First-principles data

r²SCAN gives cubic Ni₄MgYb (F4̄3m) an enthalpy of formation of -0.26 eV/atom. r2SCAN with HSE06 band edges gives interstitial Cu in Li2O (Fm-3m) a (+2/+1) charge transition level above the VBM of 1.39 eV, a (+2/+1) charge transition level below the CBM of 5.26 eV, a (0/-1) charge transition level above the VBM of 6.06 eV and a (0/-1) charge transition level below the CBM of 0.60 eV. HSE gives SnSiO4 (I-4) a calculated bandgap energy of 5.16 eV. r2SCAN+rVV10 with HSE06 band edges gives Tm on Pb's site in PbIBr (Pnma) (in the growth that favours it most) (remark: further charges may be stable) a defect formation energy E^f for a mid-gap Fermi level of 0.58 eV. r²SCAN gives tetragonal Pb₂ZnBa (I4/mmm) (+0.5% uniaxial deformation along [110]) a unit cell dimension a of 5.206 Å, a cell parameter along the c axis of 17.78 Å, a ρ of 8.505 g/cm3, an average distance from each atom to its closest neighbor of 3.302 Å, a minimum distance from Ba to its nearest neighbors of 3.278 Å and a first-shell Ba bond distance (max.) of 3.814 Å. r²SCAN predicts that monoclinic NbRb₂CsSe₃Te (Cm) (+1% uniaxial deformation along [010]) has a min. optical phonon freq. at Γ (imag. as negative) of 29.40 cm-1. r²SCAN gives Zr2Zn2Ga (Cmmm) an interband imaginary permittivity ε″ at 3 eV of 16 and an interband imaginary permittivity ε″ at 5 eV of 10. r2SCAN+rVV10 predicts that Ta₂GaC(0001) on a cubic CdS(111)A substrate has a smallest cross-interface atomic separation of 2.47 Å and an interface dipole barrier of 0.91 eV. r2SCAN+rVV10 gives cubic GaTl₃Sb₄ (I4̄3m) a calculated bandgap energy of 0.00 eV. As measured, VPrO4 (I41/amd) has a density of 4820 kg/m³. r²SCAN predicts that tetragonal VPrO₄ (I4₁/amd) (remark: 4f levels left out) has an E_above_hull of 0.0 meV per atom and a ρ of 4.77 g/cm3. r²SCAN gives hexagonal AlTi₃C₂ (P6₃/mmc) an interband imaginary permittivity ε″ at 3 eV of 17 and an interband imaginary permittivity ε″ at 5 eV of 11. r²SCAN gives orthorhombic Ga₂SrBaCl₁₀ (Imm2) a V/N of 26.1 Å3/atom.